DFT results

Crystal & Space group & Functional & Result \\
\hline
Be3NbN3 & P-6m2, #187 & r2SCAN & volume of the conventional unit cell (7 atoms) 55.37 Å³; volume per atom 7.910 Å³ \\
InLaGe2O7 & C2/m, #12 & MACE-MPA-0 (machine-learned potential) & volume of the conventional unit cell (Z = 4) 635.0 Å³ \\